DFT results

Formula; Space group; Case; Method; Remark; Enthalpy of formation [eV atom⁻¹]
Rb2Bi2Hf3S10; P42/m; -; r²SCAN+rVV10; -; -1.3
Sr2NiCuP2; P-6m2; -; r²SCAN; -; -1.0
BiGaTe2; R-3m; -; HSE06+D3; -; -0.2
TiCuAl4; Amm2; -; LDA; -; -0.3
Sr4TiTa3O12; P4/mcc; -; r²SCAN; -; -3.2
Zr2V2Co15; R-3m; -; r²SCAN; -; -0.1
Bi2SeS2; Pnma; -; r²SCAN+rVV10; -; -0.4
CsPuTaO6; Imma; -; r²SCAN+U; -; -2.8
La4Pt3Ga; Pmm2; -; r²SCAN; -; -1.1
SrMg6Ag2; P4/mmm; -; r²SCAN; -; -0.1
BaUSi2O8; Cmcm; -; r²SCAN; -; -3.2
Ag2SnAsP; P2/c; 2 + 2 superlattice; HSE06; doubtful: it includes the strain energy of another functional's geometry; 0.1